Simulation summary

Ti₂Fe₃ (I4/mmm); r²SCAN; EFG tensor eigenvalue V_zz for Ti: -0.49 ×10²¹ V/m²; asymmetry parameter η of the Ti EFG tensor: 0.00; magnitude of the Ti quadrupole coupling constant: 2.90 MHz; Ti NQR frequency ν_NQR (highest line): 0.621 MHz
Y₂Co₂Sn (C2/c); r²SCAN; EFG tensor eigenvalue V_zz for Sn: -5.87 ×10²¹ V/m²; asymmetry parameter η of the Sn EFG tensor: 0.06
tetragonal WSi2 (I4/mmm); r²SCAN; EFG tensor eigenvalue V_zz for W: -17.8 ×10²¹ V/m²; asymmetry parameter η of the W EFG tensor: 0.00; EFG tensor eigenvalue V_zz for Si: -1.00 ×10²¹ V/m²; asymmetry parameter η of the Si EFG tensor: 0.00
WNiIr (Imm2); r²SCAN; EFG tensor eigenvalue V_zz for W: 2.46 ×10²¹ V/m²; EFG tensor eigenvalue V_zz for Ni: 1.99 ×10²¹ V/m²; asymmetry parameter η of the Ni EFG tensor: 0.15; magnitude of the Ni quadrupole coupling constant: 7.79 MHz; Ni NQR frequency ν_NQR (highest line): 3.91 MHz
CsLiOsCl₆ (P312); r²SCAN+rVV10; EFG tensor eigenvalue V_zz for Cs: -8.09 ×10²¹ V/m²; asymmetry parameter η of the Cs EFG tensor: 0.00; magnitude of the Cs quadrupole coupling constant: 0.671 MHz; Cs NQR frequency ν_NQR (highest line): 0.144 MHz; asymmetry parameter η of the Li EFG tensor: 0.00
CdTh(PO₄)₂ (P1̄); r²SCAN; EFG tensor eigenvalue V_zz for Cd: -6.82 ×10²¹ V/m²; asymmetry parameter η of the Cd EFG tensor: 0.85; EFG tensor eigenvalue V_zz for Th: -12.5 ×10²¹ V/m²; asymmetry parameter η of the Th EFG tensor: 0.83; magnitude of the Th quadrupole coupling constant: 943 MHz; Th NQR frequency ν_NQR (highest line): 257 MHz
SrMgZn₂In₂ (P3̄m1); r²SCAN; EFG tensor eigenvalue V_zz for Sr: -0.36 ×10²¹ V/m²; asymmetry parameter η of the Sr EFG tensor: 0.00; magnitude of the Sr quadrupole coupling constant: 2.66 MHz; Sr NQR frequency ν_NQR (highest line): 0.444 MHz; EFG tensor eigenvalue V_zz for Mg: 0.02 ×10²¹ V/m²; EFG tensor eigenvalue V_zz for Zn: 4.82 ×10²¹ V/m²
rucklidgeite (PbBi2Te4) (R-3m); r²SCAN+rVV10; EFG tensor eigenvalue V_zz for Pb: -0.38 ×10²¹ V/m²; asymmetry parameter η of the Pb EFG tensor: 0.00; EFG tensor eigenvalue V_zz for Bi: 1.39 ×10²¹ V/m²; asymmetry parameter η of the Bi EFG tensor: 0.00; magnitude of the Bi quadrupole coupling constant: 14.2 MHz; Bi NQR frequency ν_NQR (highest line): 2.37 MHz
CuC₃N₃H₄Br (P1̄); r²SCAN+rVV10; EFG tensor eigenvalue V_zz for Cu: 6.70 ×10²¹ V/m²; asymmetry parameter η of the Cu EFG tensor: 0.88; magnitude of the Cu quadrupole coupling constant: 35.7 MHz; Cu NQR frequency ν_NQR (highest line): 20.0 MHz; EFG tensor eigenvalue V_zz for Br: -11.6 ×10²¹ V/m²; asymmetry parameter η of the Br EFG tensor: 0.48
KCeSiS₄ (P2₁/m); r²SCAN+rVV10; EFG tensor eigenvalue V_zz for K: 0.83 ×10²¹ V/m²; asymmetry parameter η of the K EFG tensor: 0.43; magnitude of the K quadrupole coupling constant: 1.21 MHz; K NQR frequency ν_NQR (highest line): 0.623 MHz; EFG tensor eigenvalue V_zz for Si: -1.08 ×10²¹ V/m²; asymmetry parameter η of the Si EFG tensor: 0.54
Na₂Zn₂(C₂O₄)₃·2H₂O (P2₁/c); r²SCAN+rVV10; EFG tensor eigenvalue V_zz for Na: -0.88 ×10²¹ V/m²; asymmetry parameter η of the Na EFG tensor: 0.34; magnitude of the Na quadrupole coupling constant: 2.22 MHz; Na NQR frequency ν_NQR (highest line): 1.13 MHz; EFG tensor eigenvalue V_zz for Zn: 4.82 ×10²¹ V/m²; asymmetry parameter η of the Zn EFG tensor: 0.27
KAg₂NbBr₈ (P1̄); r²SCAN+rVV10; EFG tensor eigenvalue V_zz for K: -1.68 ×10²¹ V/m²; asymmetry parameter η of the K EFG tensor: 0.76; magnitude of the K quadrupole coupling constant: 2.44 MHz; K NQR frequency ν_NQR (highest line): 1.34 MHz; EFG tensor eigenvalue V_zz for Ag: -6.38 ×10²¹ V/m²; asymmetry parameter η of the Ag EFG tensor: 0.98
HgPuV2O8 (C2/m); r²SCAN+U; EFG tensor eigenvalue V_zz for V: 1.83 ×10²¹ V/m²; asymmetry parameter η of the V EFG tensor: 0.06; magnitude of the V quadrupole coupling constant: 2.30 MHz; V NQR frequency ν_NQR (highest line): 0.492 MHz
Ca₂MgZn₄Si₃ (P4̄m2); r²SCAN; EFG tensor eigenvalue V_zz for Ca: -1.33 ×10²¹ V/m²; asymmetry parameter η of the Ca EFG tensor: 0.96; magnitude of the Ca quadrupole coupling constant: 1.31 MHz; Ca NQR frequency ν_NQR (highest line): 0.253 MHz; EFG tensor eigenvalue V_zz for Mg: -1.52 ×10²¹ V/m²; asymmetry parameter η of the Mg EFG tensor: 0.00
CaAg₂Zn (Pnma); r²SCAN; EFG tensor eigenvalue V_zz for Ca: 1.69 ×10²¹ V/m²; asymmetry parameter η of the Ca EFG tensor: 0.74; magnitude of the Ca quadrupole coupling constant: 1.67 MHz; Ca NQR frequency ν_NQR (highest line): 0.336 MHz; EFG tensor eigenvalue V_zz for Ag: -6.24 ×10²¹ V/m²; asymmetry parameter η of the Ag EFG tensor: 0.89
PaPt₂Al (P6₃/mmc); r²SCAN; EFG tensor eigenvalue V_zz for Al: 2.80 ×10²¹ V/m²; asymmetry parameter η of the Al EFG tensor: 0.00; magnitude of the Al quadrupole coupling constant: 9.94 MHz; Al NQR frequency ν_NQR (highest line): 2.98 MHz
Ag₂Au (Cmcm); r²SCAN; EFG tensor eigenvalue V_zz for Ag: -0.49 ×10²¹ V/m²; asymmetry parameter η of the Ag EFG tensor: 0.98
C₁₀H₁₃BrO₄S (P1̄); r²SCAN+rVV10; EFG tensor eigenvalue V_zz for S: 1.03 ×10²¹ V/m²; asymmetry parameter η of the S EFG tensor: 0.93; magnitude of the S quadrupole coupling constant: 1.72 MHz; S NQR frequency ν_NQR (highest line): 0.978 MHz; EFG tensor eigenvalue V_zz for Br: 77.5 ×10²¹ V/m²; asymmetry parameter η of the Br EFG tensor: 0.03
La₃YBi₃ (P2₁3); r²SCAN+rVV10; EFG tensor eigenvalue V_zz for Y: -0.04 ×10²¹ V/m²; EFG tensor eigenvalue V_zz for Bi: 18.6 ×10²¹ V/m²; asymmetry parameter η of the Bi EFG tensor: 0.71; magnitude of the Bi quadrupole coupling constant: 190 MHz; Bi NQR frequency ν_NQR (highest line): 30.3 MHz
PrCuS₂ (P2₁/c); r²SCAN; EFG tensor eigenvalue V_zz for Cu: 1.81 ×10²¹ V/m²; asymmetry parameter η of the Cu EFG tensor: 0.38; magnitude of the Cu quadrupole coupling constant: 9.62 MHz; Cu NQR frequency ν_NQR (highest line): 4.93 MHz
InPO4·2H2O (P21/c); r²SCAN; EFG tensor eigenvalue V_zz for In: -2.67 ×10²¹ V/m²; asymmetry parameter η of the In EFG tensor: 0.65; magnitude of the In quadrupole coupling constant: 49.8 MHz; In NQR frequency ν_NQR (highest line): 8.00 MHz; EFG tensor eigenvalue V_zz for P: -0.192 ×10²¹ V/m²; asymmetry parameter η of the P EFG tensor: 0.85
Pd8Se (P-62m); r²SCAN; EFG tensor eigenvalue V_zz for Se: -5.51 ×10²¹ V/m²; asymmetry parameter η of the Se EFG tensor: 0.00
Ca5Rh2 (C2/m); r²SCAN; EFG tensor eigenvalue V_zz for Rh: -7.31 ×10²¹ V/m²; asymmetry parameter η of the Rh EFG tensor: 0.45
Y₂MgAu₂ (P4/mbm); r²SCAN; EFG tensor eigenvalue V_zz for Y: 3.85 ×10²¹ V/m²; asymmetry parameter η of the Y EFG tensor: 0.29; EFG tensor eigenvalue V_zz for Mg: 1.36 ×10²¹ V/m²; asymmetry parameter η of the Mg EFG tensor: 0.00; magnitude of the Mg quadrupole coupling constant: 6.56 MHz; Mg NQR frequency ν_NQR (highest line): 1.97 MHz